Simulation summary

Compound	Symmetry	Functional	Result
U₅Ge₄	P6₃/mcm	r2SCAN	number of electrons in occupied 4p states per Ge atom 2.6; occupied Ge 4p band center relative to the Fermi level -2.06 eV
marcasite-type FeP₂	Pnnm	r2SCAN	number of electrons in occupied 3d states per Fe atom 7.0; occupied Fe 3d band centre relative to the VBM -1.63 eV; number of electrons in occupied 3p states per P atom 3.4; occupied P 3p band centre relative to the VBM -3.86 eV
La4AuAsSe2	P2/m	r2SCAN+rVV10	number of electrons in occupied 5d states per La atom 2.1; occupied La 5d band center relative to the Fermi level -2.60 eV; number of electrons in occupied 4f states per La atom 0.2; occupied La 4f band center relative to the Fermi level -2.53 eV; number of electrons in occupied 5d states per Au atom 9.5; occupied Au 5d band center relative to the Fermi level -5.19 eV
Y₂Ir₃PdSi₄	P4̄m2	r2SCAN	number of electrons in occupied 3p states per Si atom 2.8; occupied Si 3p band center relative to the Fermi level -4.18 eV